First-principles data

[DFT (r2SCAN)] GaVO₄ (gallium vanadium oxide) in No. 82: unit cell volume (Z = 2) = 233.6 Å³
[DFT (r2SCAN)] La₃Rh₂Ge₄ (lanthanum rhodium germanide) in No. 12: unit cell volume = 412.2 Å³, number of formula units Z = 2, volume per atom = 22.90 Å³
[hybrid DFT (HSE06)] LiH₂N in No. 8: unit cell volume = 65.51 Å³, number of formula units Z = 2, volume per atom = 8.188 Å³
[MACE-MPA-0 (machine-learned potential)] LiIn intermetallic in No. 221: unit cell volume (Z = 1) = 39.08 Å³, volume per atom = 19.54 Å³
[rVV10] V3Se2 in I4/mmm: unit cell volume = 170.4 Å³, number of atoms in the cell = 10
[DFT (r2SCAN)] Ru₂IrCo₄ intermetallic in No. 160 (remark: doubtful): unit cell volume (hexagonal axes) = 261.6 Å³, number of formula units Z = 3, volume per atom = 12.46 Å³
[SevenNet-0 (machine-learned potential)] SnGe (tin germanide) in No. 194: unit cell volume = 101.7 Å³, number of formula units Z = 2, volume per atom = 25.43 Å³
[DFT (r2SCAN)] Pb₂ScTaO₆ (lead scandium tantalum oxide) in No. 38: unit cell volume (20 atoms) = 276.4 Å³, volume per atom = 13.82 Å³
[hybrid DFT (HSE06)] AgPS in No. 62: unit cell volume (Z = 4) = 252.2 Å³
[DFT (r2SCAN)] Ag₂Cu₂Al₇In intermetallic in No. 42: unit cell volume = 849.6 Å³, number of formula units Z = 4, volume per atom = 17.70 Å³
[DFT (r2SCAN)] YNi₂Au₃ intermetallic in No. 7: unit cell volume (Z = 4) = 398.9 Å³
[HSEsol] Ag₈Ga₇BTe₈S₈ in No. 1: unit cell volume (Z = 1) = 775.0 Å³
[GAM] SiGe in No. 91: unit cell volume = 176.5 Å³, number of formula units Z = 4
[PET-MAD-S 1.6 (machine-learned potential)] MoW₂O₉ (molybdenum tungsten oxide) in No. 65: unit cell volume = 357.5 Å³, number of atoms in the cell = 24
[DFT (r2SCAN)] K₁₃Mg(PO₄)Te₆ in No. 166: unit cell volume (hexagonal axes, Z = 6) = 5514 Å³
[DFT (PBEsol)] Ca₂As₅P in No. 8: unit cell volume = 348.3 Å³, number of formula units Z = 2
[PET-OMAD-S (machine-learned potential)] Tl₂PbSe₃ (thallium lead selenide) in No. 12: unit cell volume (24 atoms) = 648.8 Å³
[hybrid DFT (HSE06)] Na₂BaSiSe₄ in No. 121: unit cell volume (16 atoms) = 451.9 Å³
[DFT (r2SCAN)] ZrNb₂N (zirconium niobium nitride) in No. 129: unit cell volume (8 atoms) = 123.0 Å³, volume per atom = 15.38 Å³
[r2SCAN+rVV10] NaLiHfGeO₅ in No. 4: unit cell volume = 222.8 Å³, number of formula units Z = 2
[DFT (PBEsol)] Heusler MnCo₂Sn: unit cell volume = 205.4 Å³, number of formula units Z = 4
[DFT (PBEsol)] BaSrPCl in No. 160: unit cell volume (hexagonal axes, Z = 3) = 377.3 Å³
[DFT (PBE)] ZnTiNSb in No. 156: unit cell volume = 71.04 Å³, number of formula units Z = 1, volume per atom = 17.76 Å³
[r2SCAN+D3(BJ)] In₈SeS₇ in No. 160: unit cell volume (hexagonal axes) = 1292 Å³, number of formula units Z = 3
[DFT-LDA] TlGaSSe in No. 156: unit cell volume = 98.87 Å³, number of formula units Z = 1
[DFT (r2SCAN)] GdZn2 in Imma: unit cell volume = 241.4 Å³, number of formula units Z = 4
[DFT (r2SCAN)] HfPd₂ intermetallic in No. 139: unit cell volume (6 atoms) = 101.2 Å³, volume per atom = 16.86 Å³
[DFT (r2SCAN)] Tb₂Ti₂O₅S₂ in No. 139: unit cell volume (Z = 2) = 327.6 Å³, volume per atom = 14.89 Å³
[DFT (r2SCAN)] SnSi9 in R3m: unit cell volume (hexagonal axes) = 643.5 Å³, number of formula units Z = 3
[SevenNet-l3i5 (machine-learned potential)] YScInN₃ (yttrium scandium indium nitride) in No. 156: unit cell volume (Z = 1) = 78.86 Å³
[rVV10] W₂SeTe₃ in No. 156: unit cell volume = 302.6 Å³, number of formula units Z = 2
[DFT (PBEsol)] Ag₂SbAsSe₂ in No. 31: unit cell volume (12 atoms) = 320.2 Å³